Calculated properties

| Formula | Symmetry | Case | Theory | Remark | Result |
|---|---|---|---|---|---|
| bismuth manganese telluride Bi₆MnTe₁₀ | R3̄m | - | r2SCAN+rVV10 | - | centroid of the occupied Te 5s PDOS (E_VBM = 0) -10.86 eV; occupation n_5p per Te atom 4.4; centroid of the occupied Te 5p PDOS (E_VBM = 0) -2.41 eV |
| Cd3HgSe4 | Pm-3m | - | SevenNet-0 (machine-learned potential) | doubtful: the cell and its end members may not have kept one structure | mixing energy relative to CdSe and HgSe in the Fm3̄m structure 5.912 meV/atom |
| intermetallic Y₃Zn₃Ga | Imm2 | - | r2SCAN | - | shortest Zn–Ga bond length 2.51 angstrom; Zn–Zn nearest-neighbor distance 2.56 angstrom; shortest Y–Zn bond length 3.03 angstrom; shortest Y–Ga bond length 3.05 angstrom |
| ordered Mg₀.₂₅Cd₀.₇₅Te | Amm2 | - | r2SCAN and r2SCAN+rVV10 | signs depend on the cell's orientation | r51^ion -0.71 pm/V; r13^ion -0.69 pm/V; r42^ion 0.69 pm/V; r23^ion 0.58 pm/V; r33^ion -0.11 pm/V |
| RuAsSe | P2₁/c | (010) facet, 9.1 Å thin film | MVS | doubtful: so small a gap may close between the k-points | calculated E_gap 0.1 eV |
| Cu₂HgSiTeS₃ | Cm | - | HSE06 | - | volume 22 Å³/atom |
| BaTm2CuO5 | Pnma | - | r2SCAN | 4f levels left out | E above hull 0.0 meV/atom; volumetric mass density 8.69 g cm⁻³; net magnetic moment excluding 4f moments 0.00 μB per formula unit |
| cubic dicalcium stannide | - | - | r2SCAN | - | energy separation between the two highest valence bands 0.00 eV |
| strontium cobalt tantalum oxide Sr₂CoTaO₆ | Fm3̄m | substitutional W impurity at the Ta site (W(Ta)) | r2SCAN with HSE06 band edges | further charges may be stable | emission linewidth at 300 K for hole capture by the 0 charge state 0.60 eV |
| intermetallic Hf₄WCr | P4/mmm | - | r2SCAN | - | volume 20 Å³/atom |
| intermetallic NiPd₁₄Au | Amm2 | - | r2SCAN | - | magnetic polarization J 0.30 T; DOS spin polarization at EF -74 % |
| CuGeAsS | R3m | holes | HSE06 + spin-orbit coupling | - | thermoelectric power (TEP) at 900 K with doping of 1e+18 per cubic centimetre -139 μV K⁻¹; thermoelectric power (TEP) at 900 K with doping of 1e+19 per cubic centimetre 206 μV K⁻¹; thermoelectric power (TEP) at 900 K with doping of 1e+20 per cubic centimetre 245 μV K⁻¹; thermoelectric power (TEP) at 900 K with doping of 1e+21 per cubic centimetre 92 μV K⁻¹ |
| Zr2WGe2 | P4/mbm | (100) surface, 10.2 Å film | TASK | - | near-Fermi-level density of states (DOS, window half-width ≈ 0.2 eV) 0.592 states/eV per atom |
| intermetallic Sc₃MgPd₄ | R3̄m | - | r2SCAN | - | bare Drude plasma energy 5.78 eV; energy of the lowest plasmon mode 10.74 eV; plasmonic figure of merit −ε′/ε″ at 633 nm 0.89; fraction of incident sunlight absorbed by an opaque specimen 34 %; visible light transmittance of a 10 nm film 53 %; hyperbolic bandwidth 0.00 eV |
| PrNbO₄(221̄) (C2/c)/CaF₂(111) (Fm3̄m) | - | - | r2SCAN+rVV10 | - | W_sep 1.32 J/m2; shortest nearest-neighbor distance across the interface 2.07 angstrom; interface dipole barrier 1.03 eV |
| ruthenium boride Ru₂B₃ | P6₃/mmc | temperature: 1600 | PET-MAD corrected by r2SCAN | - | max(αa, αb, αc) − min(αa, αb, αc) for 300–1600 K (MD, DFT-corrected potential) 0.2 ppm/K |
| tantalum niobium oxide TaNbO₅ | Cc | holes | HSE06 + spin-orbit coupling | - | thermoelectric power (TEP) at 300 K with doping of 1e+18 per cubic centimetre 638 μV K⁻¹; thermoelectric power (TEP) at 300 K with doping of 1e+19 per cubic centimetre 440 μV K⁻¹; thermoelectric power (TEP) at 300 K with doping of 1e+20 per cubic centimetre 251 μV K⁻¹; thermoelectric power (TEP) at 300 K with doping of 1e+21 per cubic centimetre 111 μV K⁻¹ |
| sodium aluminum vanadium oxide Na₃AlV₂O₈ | P3̄m1 | - | r2SCAN | - | shortest V–O bond length 1.65 angstrom; shortest Al–O bond length 1.90 angstrom; shortest Na–O bond length 2.18 angstrom |
| ZnInAlTeSe₃ | P1 | - | r2SCAN + spin-orbit coupling | - | undoped electrical conductivity over relaxation time along the best-conducting direction at 900 K 0.00019 ×10¹⁸ per Ω m s; second-largest eigenvalue of the σ/τ tensor at zero doping and 900 K 9.7e-05 ×10¹⁸ per Ω m s; undoped electrical conductivity over relaxation time along the third principal axis at 900 K 9.4e-05 ×10¹⁸ per Ω m s |
| Sr₂V₀.₇₅Sn₀.₂₅O₄ | I4/mmm | substitutionally disordered alloy | r2SCAN+U | - | volume 14 Å³/atom |
| grandidierite MgAl₃SiO₆(BO₃) | - | - | r2SCAN | - | density of states effective mass for electrons 0.51 m_0; effective density of states for electrons at T = 300 K 9.1e+18 cm⁻³; energy separation to the next conduction band 1.22 eV; hole eff. mass 5.6 m_0; valence band DOS mass 5.0 m_0; effective density of states for holes at T = 300 K 2.8e+20 cm⁻³ |
| Ag₂CdGeSe₂S₂ | Fmm2 | - | r2SCAN | - | formation energy -0.4 eV/atom |
| MgVO(PO₄) | P1̄ | - | r2SCAN+U | - | magnetic polarization J 0.26 T |
| Cu₃NbTe₂S₂ | Cmm2 | temperature: 600 K | r2SCAN | - | lattice contribution to the thermal conductivity 2.4 W/m-K; isotopically pure lattice thermal conductivity 2.4 W/m-K; phonon thermal conductivity κph in grains of size 100 nm 1.7 W/m-K; thermal diffusivity due to phonons 1.4 mm²/s; volumetric specific heat at constant volume 1.73 MJ/(m³ K); heat-capacity-weighted anharmonic phonon linewidth as a percentage of frequency 4.9 |